DFT results

compound & space group & case & theory & remark & result \\
\hline
rhombohedral CsIBr2 & R-3m & (10-10)-oriented surface, 7.4 Å thick film & r2SCAN+D4+SOC & - & surface IP 5.9 eV \\
trigonal Pb3Zn3V2TeO14 & P321 & - & r²SCAN & has imaginary modes & most imaginary phonon frequency -14 cm⁻¹; high-frequency edge of the phonon DOS 907 cm⁻¹; highest zone-centre LO frequency 900 cm⁻¹ \\
TmMn12 & I-4m2 & (101) surface, ending in Mn over TmMn2 & r²SCAN & - & E_vac − E_F 3.8 eV \\
Ba2BiAlSe5 & Cmc21 & - & HSE06 & - & calculated minimum direct band gap 2.58 eV; calculated fundamental gap including spin–orbit effects 1.85 eV; calculated lowest direct bandgap including spin-orbit interaction 2.03 eV \\
monoclinic Li2Nb4O11 & C2/m & conduction electrons & HSE06+SOC & - & largest ratio of power factor to scattering time at 300 K 8.5 ×10¹⁰ W/(m K² s); largest ratio of power factor to scattering time at 600 K 15 ×10¹⁰ W/(m K² s); largest ratio of power factor to scattering time at 900 K 19 ×10¹⁰ W/(m K² s) \\
trigonal Mg2Rh3Sb & P-3m1 & - & r²SCAN & - & ρ × λ (worst axis) 19.3 ×10⁻¹⁶ Ω m² \\
monoclinic C14H8Cl4K2O5 & C2/c & - & r2SCAN+rVV10 & - & hole effective mass along the b axis 5.8 m_0; effective mass of holes at 2° to the ab-plane normal 39 m_0 \\
cubic CaLaAuCd & F-43m & - & PET-OMAD-S (machine-learned potential) & without LO-TO splitting & highest phonon wavenumber at q = 0 (without LO–TO splitting) 165 cm⁻¹ \\